At the r2SCAN+rVV10 level, orthorhombic CsCuPuTe3 (space group Cmcm, #63) shows an absolute local spin moment on Pu including SOC of 4.33 Bohr magnetons.